GW (G0W0 from r²SCAN) run on Hg2CdS3 [Cmc21] finished: computed least direct gap = 0.93 eV, quasiparticle weight at valence top = 0.70, quasiparticle weight at conduction bottom = 0.73, computed band gap with spin-orbit coupling = 0.89 eV, computed least direct gap with spin-orbit coupling = 0.89 eV